Computed values

| Formula | Space group | Case | Functional | Lattice thermal conductivity (a) [W/(m K)] | Lattice thermal conductivity (b) [W/(m K)] | Lattice thermal conductivity (c) [W/(m K)] |
|---|---|---|---|---|---|---|
| Mo2SeS3 | P-6m2 | at 300 K | r2SCAN+rVV10 | 83 | 83 | 1.4 |
| SrZrO3 | Pnma | at 600 K | r²SCAN | 2.2 | 2.3 | 2.2 |
| ScFe2Si2 | Pbcm | at 300 K | r²SCAN | 13 | 15 | 19 |
| SnMgN2 | #33 | temp. 300 K | r²SCAN | 44 | 43 | 48 |